Simulation summary

Calculations on CsCo$_{2}$PdBr$_{8}$ (cesium cobalt palladium bromide) [R$\bar{3}$, rhombohedral] with hybrid DFT (HSE06) yield a size of the largest magnetic moment inside any cobalt atomic sphere of 2.57 μB and a size of the largest magnetic moment inside any palladium atomic sphere of 0.48 μB. Calculations on P-4m2 InGaP2(112) [zincblende (110)] on F-43m AlAs(110) with hybrid DFT (HSE06) (remark: not checked against measurements) yield a band offset VBM(film) − VBM(substrate) of 0.16 eV and a band offset CBM(film) − CBM(substrate) of -0.03 eV. Calculations on B on C's site next to a vacancy of C in 3C-SiC [F-43m] with hybrid DFT (HSE06) (remark: shallow levels aren't counted) yield a highest stable q of 1 e and a lowest charge at which the defect is stable of -1 e. Calculations on Ni3AsSe [Pmc21] with DFT (r2SCAN) (remark: elastically unstable) yield a mass density of 7.42 g/cc. With r2SCAN+rVV10, we obtain for ordered La$_{3}$IrSe$_{1.5}$S$_{0.5}$ [C2/m, monoclinic] a stiffness coefficient c$_{44}$ of 42.8 GPa, a stiffness coefficient c$_{55}$ of 32.4 GPa, a stiffness coefficient c$_{66}$ of 27.4 GPa, a stiffness coefficient c$_{15}$ of 3.2 GPa, a stiffness coefficient c$_{25}$ of -2.4 GPa and a stiffness coefficient c$_{35}$ of 1.5 GPa. With DFT (r2SCAN), we obtain for YCu$_{2}$AgP$_{2}$ (yttrium copper silver phosphide) [P$\bar{3}$m1, trigonal] a centroid of the occupied P 3p PDOS (E$_{F}$ = 0) of -3.90 eV. Calculations on Cs₄H₄TeSSe₂ [#8] with DFT (r2SCAN) (remark: doubtful: the cell and its end members may not have kept one structure) yield an E$_{mix}$ (ref. Cs$_{2}$H$_{2}$SSe and Cs$_{2}$H$_{2}$TeSe, both P1) of 1.326 meV per atom. Calculations on amorphous 82HfO$_{2}$-18SiO$_{2}$ (mol%) with r2SCAN+rVV10 (remark: a learned potential made the glass) yield a c$_{v}$ (harmonic, 500 K) of 0.356 J g⁻¹ K⁻¹ and a c$_{v}$ (harmonic, 600 K) of 0.370 J g⁻¹ K⁻¹.